First-principles data

| compound | space group | system | method | remark | formation energy with Fermi level at valence band top (charge +2) [eV] | formation energy with Fermi level at valence band top (charge +1) [eV] | formation energy with Fermi level at valence band top (charge 0) [eV] |
|---|---|---|---|---|---|---|---|
| SrCuSb | P63/mmc | interstitial Sr, in the growth that favours it most | r2SCAN+rVV10 with HSE06 band edges | further charges may be stable | 4.82 | 4.86 | 5.16 |